Simulation summary

[r2SCAN] YPt2Cu6Au4 (Immm): cell volume = 392.1 Å³, number of formula units Z = 2
[LAK] Hf1 O3 Sr1 (R-3c, No. 167): cell volume (hexagonal axes, 30 atoms) = 415.8 Å³
[r2SCAN] C1 N7 Ta8 (Fm-3m, No. 225): cell volume (Z = 4) = 685.4 Å³
[rigid-ion Morse (force field)] α-cristobalite SiO2: cell volume (Z = 4) = 159.3 Å³